DFT results

YZr2Al in P4/mmm, on the lattice of ScZr2Al / DFT-r2SCAN / minimum optical phonon frequency ω_min at the Γ point (imaginary modes negative): 158.5 cm^-1
InCrTe2 in P-3m1 / r2SCAN+rVV10 / elastic stiffness C11: 73.1 GPa / elastic stiffness C12: 33.6 GPa / elastic stiffness C13: 28.1 GPa / elastic stiffness C33: 57.8 GPa / elastic stiffness C44: 23.7 GPa / elastic stiffness C14: -5.8 GPa
Zn2SnSiN4 in Pmn21 / r2SCAN shifted to the HSE06 gap / refractive index n along [100] at λ = 589 nm: 2.36 / RI at 589 nm (along b): 2.32 / RI at 589 nm (along c): 2.37
Mn2FeAl3 in P4/mmm, (110)-oriented surface, 8.0 Å film / HLE17 / electronic DOS in a window of about ±0.2 eV centered on the Fermi energy: 0.687 states/eV per atom / spin polarisation near the Fermi level: -41.10 % / largest atomic spin magnetic moment: 3.597 μB